Simulation summary

formula	symmetry	method	result
HfMoSi	Fmmm	vdW-DF3-opt2	unit cell volume (24 atoms) 385.5 Å³; volume per atom 16.06 Å³
zirconium aluminum germanide Zr$_{2}$AlGe	Amm2	DFT (r2SCAN)	conventional cell volume 153.6 Å³; number of atoms in the cell 8
Zr-Mn-Al compound ZrMnAl$_{2}$	Cmcm	DFT (r2SCAN)	conventional cell volume 271.5 Å³; number of formula units Z 4
KBaBiCdO$_{6}$	F$\bar{4}$3m	r2SCAN+rVV10	unit cell volume 612.0 Å³; number of atoms in the cell 40
Sr2PdAuIn4	Amm2	MACE-MPA-0 (machine-learned potential)	unit cell volume (16 atoms) 413.3 Å³; volume per atom 25.83 Å³
Ba-Au-Tl compound BaAuTl$_{3}$	I4mm	DFT (r2SCAN)	unit cell volume (10 atoms) 303.6 Å³; volume per atom 30.36 Å³
magnesium mercury zinc telluride MgHg$_{2}$Zn$_{2}$Te$_{5}$	R3m	hybrid DFT (HSE06)	cell volume (hexagonal axes) 973.3 Å³; number of formula units Z 3
Cu-Ni-Sn compound Cu$_{2}$NiSn	P2$_{1}$/m	DFT-PBEsol	unit cell volume (8 atoms) 106.2 Å³; volume per atom 13.28 Å³
magnesium vanadium sulfide MgV$_{4}$S$_{8}$	F$\bar{4}$3m	PET-OMat-S+D3(BJ) (machine-learned potential)	volume of the unit cell 900.2 Å³; number of formula units Z 4
Mn-Al-Sn compound MnAl$_{6}$Sn$_{2}$	P$\bar{6}$2m	DFT-PBEsol	unit-cell volume 163.0 Å³; number of formula units Z 1
TiTaCV	R3m	DFT-PBE	unit cell volume (hexagonal axes) 166.3 Å³; number of atoms in the cell 12
rutile TiO$_{2}$	P4$_{2}$/mnm	PET-OMat-S (machine-learned potential)	volume of the conventional unit cell (6 atoms) 64.22 Å³